Computed values

CsMn2GeI8 (C2/m, monoclinic) was studied in r²SCAN+U+rVV10, where its DOS at the Fermi level (SOC included) equals 0.20 per eV per atom.